First-principles data

| formula | space group | case | theory | remark | result |
|---|---|---|---|---|---|
| GaP | F-43m | Sb migration by the interstitial mechanism, zinc-blende, charge +1 | r²SCAN | - | migration barrier (in all three dimensions) 1.25 eV |
| zinc blende gallium antimonide | - | interstitial O diffusion, q = 0 | r²SCAN | - | migration barrier (in all three dimensions) 1.33 eV |
| rhombohedral lanthanum aluminate | - | interstitial Pd diffusion, q = +2 | HSE06 | - | migration barrier (in all three dimensions) 3.35 eV |
| Gd2O3 (gadolinium oxide) | #206 | O vacancy hopping, ion charge: -2, path: the easiest | HSE06 on a learned potential's paths | - | migration barrier 0.92 eV |
| diamond-cubic silicon | - | interstitial Ta diffusion, q = +1, unpaired electrons: 2 | r²SCAN | - | migration barrier (in all three dimensions) 2.34 eV |
| BN | P63/mmc | Fe migration by the interstitial mechanism, hexagonal, charge +1, unpaired electrons: 3 | r²SCAN | - | migration barrier (within the (0 0 1) plane) 0.45 eV |
| zinc blende ZnSe | - | interstitial Br diffusion, q = +1 | HSE06 | this method missed its lab check | migration barrier (in all three dimensions) 0.68 eV |
| ordered zinc blende In0.5Ga0.5As | - | interstitial Zn diffusion, q = +2 | HSE06 | - | migration barrier (within the (0 0 1) plane) 0.72 eV |
| orthorhombic yttrium fluoride | - | interstitial B diffusion, q = +3 | r²SCAN | this method missed its lab check | migration barrier (along [0 1 0]) 1.24 eV |
| orthorhombic disilicon dinitride oxide | - | interstitial Hf diffusion, q = +2, unpaired electrons: 2 | r²SCAN | - | migration barrier (along [0 0 1]) 1.24 eV; upper bound on the migration barrier (within the (1 0 0) plane) 3.79 eV |
| diamond-cubic carbon | - | interstitial O diffusion, q = 0 | RPA+ on HSE06's orbitals | HSE06's own value at that k-point differs by 0.53 eV from that with the cell's usual sampling, so the defect's levels disperse or its state differs | migration barrier (in all three dimensions) 3.22 eV |
| AlAs | - | N migration by the interstitial mechanism, zinc-blende, charge 0, unpaired electrons: 1 | r²SCAN | - | migration barrier (in all three dimensions) 1.71 eV |